Calculated properties

| compound | symmetry | theory | unit cell volume [Å³] | number of formula units Z | volume per atom [Å³] |
|---|---|---|---|---|---|
| Pb<sub>4</sub>SeTe<sub>3</sub> | P4/mmm | PBEsol | 258.0 | 1 | 32.25 |